Simulation summary

Q: What does r2SCAN+D3(BJ) give for C9H10N2 in P21?
A: The conventional cell volume (42 atoms) is 374.6 Å³.

Task: estimate the PBEsol result for Lu₃TaN₄ in Cmmm.
Answer: conventional cell volume (16 atoms) 193.0 Å³